HSE06 hybrid DFT gives the BaLaNO (11-20) surface (No. 160) (7.5 Å thin film) a theoretical band gap of 1.63 eV. r2SCAN meta-GGA gives Cs2PdH4F10 (No. 14) a theoretical band gap of 2.63 eV.